Calculated properties

rhombohedral Zr₂Hf₃C₄N in R3m, rhombohedral / HSE06 hybrid DFT / density of states within about 0.2 eV of the Fermi level 0.125 states/eV per atom
Rb3Cu2NiF9 in C2 / r²SCAN+U / net moment 0.00 μB/atom
orthorhombic Au₂Mg in Cmcm, orthorhombic / r2SCAN meta-GGA / resistivity times mean free path along worst axis 10.5 ×10⁻¹⁶ Ω m²
tetragonal CuSr₂O₂Br₂ in I4/mmm, tetragonal / r²SCAN+U+rVV10 / electrons per atom (filled shells, Cu 3d) 9.3 / band centre from the valence band top (filled shells, Cu 3d) -3.61 eV / electrons per atom (filled shells, O 2p) 5.3 / band centre from the valence band top (filled shells, O 2p) -2.15 eV / electrons per atom (filled shells, Br 4p) 5.7 / band centre from the valence band top (filled shells, Br 4p) -2.33 eV
Y5SnTe4 in I4/m / r²SCAN+rVV10 / interband ε2 (3 eV) 6.2 / interband ε2 (5 eV) 7.8
MgZrPd2 in P63/mmc / WC / volume 17.7 Å³/atom
orthorhombic InMg₂LiSe₄ in Pmn2₁, orthorhombic, N_Se defect, Wyckoff site 2a, x = 0, y = 0.83, z = 0.12 / r²SCAN+rVV10 with HSE06 band edges / unpaired electrons (charge +3) 0.00 / unpaired electrons (charge +1) 0.00 / unpaired electrons (charge 0) 1 / unpaired electrons (charge -1) 0.00
monoclinic Mg₂Si₂AsP₃ in C2, monoclinic, V_As defect / HSE06 hybrid DFT / transition level above valence band (+3/+2) 0.35 eV / transition level below conduction band (+3/+2) 1.59 eV / transition level above valence band (+2/+1) 0.41 eV / transition level below conduction band (+2/+1) 1.52 eV / transition level above valence band (+1/0) 0.92 eV / transition level below conduction band (+1/0) 1.01 eV